Calculated properties

| Crystal | Space group | System | experiment | Theory | Surface electron affinity (semilocal DFT) [eV] | Surface ionisation potential from a semi-local functional [eV] |
|---|---|---|---|---|---|---|
| K₂CdO₂ | Pbcn, #60 | (100) surface | - | r²SCAN+rVV10 | 1.34 | 3.17 |
| rhombohedral LiNbO₃ | R3c, #161 | (11-20) surface | LiNbO3 (R3c): surface electron affinity = 1.5 eV | r²SCAN+rVV10 | 4.41 | 8.41 |